First-principles data

compound  space group  method  result
EuSr3Ta2O9  P-3m1  PBE+U  conventional cell volume (15 atoms) 234.9 Å³
NaHgBiBr3Cl3  P1  DFT (r2SCAN)  cell volume V (Z = 1) 298.2 Å³
Nb4NiB5 (niobium nickel boride)  Cmcm  DFT-PBE  volume of the unit cell (40 atoms) 430.0 Å³
Sr3Co2O5Cl2  I4/mmm  r2SCAN+rVV10  conventional cell volume 359.5 Å³; number of atoms in the cell 24
Ti6ZnAlC2 (titanium zinc aluminum carbide)  P4/mmm  DFT-PBEsol  cell volume 141.0 Å³; number of atoms in the cell 10
Cs3Ag3P2 (cesium silver phosphide)  R-3m  DFT (LDA)  volume of the unit cell (hexagonal axes, Z = 3) 702.0 Å³
Zn2As2O7  C2/m  DFT (r2SCAN)  unit cell volume (Z = 2) 261.6 Å³
Ca3As4 (calcium arsenide)  Fdd2  r2SCAN+rVV10  unit cell volume (56 atoms) 1368 Å³
V3IrB4  P-6m2  DFT (r2SCAN)  conventional cell volume (Z = 1) 74.80 Å³
ZrSn2S2Se4  C2/m  HSE06+D3  cell volume V 461.3 Å³; number of formula units Z 2
Au4Ag5Sn3  P3m1  MACE-MPA-0 (machine-learned potential)  volume of the unit cell 237.2 Å³; number of formula units Z 1
Pb2SiC2  R3m  DFT (LDA)  unit-cell volume (hexagonal axes, Z = 6) 530.6 Å³; volume per atom 17.69 Å³
Nb2W2Mo3 intermetallic  R3m  DFT-PBEsol  unit-cell volume (hexagonal axes, Z = 3) 345.2 Å³
ordered KAs0.5P0.5  P212121  hybrid DFT (HSE06)  unit cell volume 478.4 Å³; number of atoms in the cell 16; volume per atom 29.90 Å³
Sn2Sb2Se5  Cm  B3LYP  unit cell volume 605.3 Å³; number of formula units Z 2; volume per atom 33.63 Å³
LiFeSe2  R-3m  DFT-PBEsol  volume of the conventional unit cell (hexagonal axes) 197.1 Å³; number of formula units Z 3; volume per atom 16.42 Å³
CoRuRh2  P4/mmm  DFT (r2SCAN)  cell volume 52.56 Å³; number of atoms in the cell 4
4H-CdI2  P63mc  r2SCAN+rVV10  cell volume V 215.2 Å³; number of atoms in the cell 6; volume per atom 35.87 Å³
ReSTe  R3m  PBE+D3(BJ)  unit cell volume (hexagonal axes) 174.9 Å³; number of formula units Z 3
NaLaVO4 (sodium lanthanum vanadium oxide)  P4/nmm  r2SCAN+rVV10  unit cell volume (Z = 2) 177.1 Å³
Sn  Pm-3m  DFT-PBE  cell volume V (1 atom) 29.20 Å³; volume per atom 29.20 Å³
NbFeSb half-Heusler  -  DFT-PBE  unit-cell volume (12 atoms) 211.5 Å³
Ti3FeTe6  R-3  PET-OMat-S (machine-learned potential)  conventional cell volume (hexagonal axes, 30 atoms) 730.7 Å³; volume per atom 24.36 Å³
LaAgO3  Pm-3m  DFT-PBE  unit cell volume 68.90 Å³; number of formula units Z 1